Calculated properties

At the r2SCAN+D3(BJ) level, NbMoWSSe5 (space group No. 8) shows a shortest distance from Se to its first shell of neighbours of 2.524 Å and a longest distance from Se to its first shell of neighbours of 2.590 Å.
According to r2SCAN+U+rVV10, Ag2CoCl4 (space group No. 121) has a nearest neighbours (Co–Cl) of 2.29 Å and a nearest neighbours (Ag–Cl) of 2.59 Å.
According to r2SCAN+U, NaLiUBr6 (space group No. 163) has a magnetic moment of 0.22 μB/atom.
According to HSE06 + SOC, positive charge carriers (holes) in Ca2P2S6 (space group No. 14) has a Seebeck coefficient at 600 K (doping 1e+18 per cm³) of 761 μV/K, a Seebeck coefficient at 600 K (doping 1e+19 per cm³) of 563 μV/K, a Seebeck coefficient at 600 K (doping 1e+20 per cm³) of 365 μV/K and a Seebeck coefficient at 600 K (doping 1e+21 per cm³) of 169 μV/K.
According to the RPA on formation and cohesion (on r2SCAN's orbitals), B2 MnZn (space group Pm-3m) (remark: from α-Mn) has a formation energy by the RPA of -0.113 eV per atom.
According to evGW@r2SCAN, 4H-germanium carbide (space group No. 186) (uniaxial [0001] strain of -4.5%) has a computed smallest direct gap of 3.804 eV.
According to r²SCAN, Pd3BiP (space group No. 62) has a mean Bader charge (Pd) of -0.13 e, a mean Bader charge (Bi) of 0.45 e and a mean Bader charge (P) of -0.07 e.
At the r²SCAN level, Cs2CO3 (space group Pnma) shows a hole mass (along b) of 7.3 m_e and a hole mass (along c) of 16 m_e.
At the HSE06 level, the (10-10) face of ZnO (zinc monoxide) (space group No. 186) (top layer ZnO, then Zn2O2, from the bulk band edges) shows a surface ionization energy of 6.86 eV. In the lab, ZnO (zincite, P63mc) shows a surface ionisation energy of 7.8 eV (film, nanostructure, nanocrystalline coating, surface not cleaned in vacuum, XPS valence band edge).
At the r²SCAN level, TlBa2YO5 (space group No. 36) shows an electrons per atom (filled shells, Y 4d) of 1.3, a band centre from the valence band top (filled shells, Y 4d) of -1.68 eV, an electrons per atom (filled shells, O 2p) of 5.1 and a band centre from the valence band top (filled shells, O 2p) of -1.26 eV.
According to r2SCAN+U, SrFeIrO6 (space group No. 149) has a formation energy of -1.58 eV/atom.
According to r²SCAN, CoNi2Be3 (space group No. 123) has a formation energy of -0.40 eV/atom.
At the PBEsol level, Pb5GeSe6 (space group No. 12) shows a lowest optical phonon at the zone centre (negative if imaginary) of -45.81 cm⁻¹.
According to r²SCAN, Cu3WSe4 (space group No. 215) has a mean Bader charge (Cu) of 0.40 e, a mean Bader charge (W) of 1.17 e and a mean Bader charge (Se) of -0.59 e.
According to r2SCAN+rVV10, LiTl3U2S6 (space group No. 12) has a mean Bader charge (Li) of 0.92 e, a mean Bader charge (Tl) of 0.60 e, a mean Bader charge (U) of 2.07 e and a mean Bader charge (S) of -1.14 e.
According to LDA, the (110) face of MoCoSi (space group No. 216) (film 9.7 angstroms in thickness) (remark: doubtful: it includes the strain energy of another functional's geometry) has a surface energy of 2.37 J/m2.